First-principles data

According to r2SCAN, Hf₂Cu₃Au (space group P4mm) has a modulus of rigidity of 42.2 GPa, a Young's modulus E of 116 GPa, a negative ratio of transverse to axial strain of 0.37, a crystallographic density Dx of 13 g/cm3, a bulk modulus of 153 GPa and a universal elastic anisotropy (AU) of 6.2.
According to HSE06, CoMnO₄ (space group C2/m) has a calculated electronic band gap of 2.42 eV.
At the r2SCAN level, Ni₅Pt₃O₁₂ (space group R3c) shows a volume of 10.0 Å^3/atom.
At the r2SCAN level, FeZn (space group P4/mmm) shows a modulus of rigidity of 55.6 GPa, a Young's modulus E of 147 GPa, a negative ratio of transverse to axial strain of 0.32, a crystallographic density Dx of 8.04 g/cm3, a bulk modulus of 138 GPa and a universal elastic anisotropy (AU) of 6.1.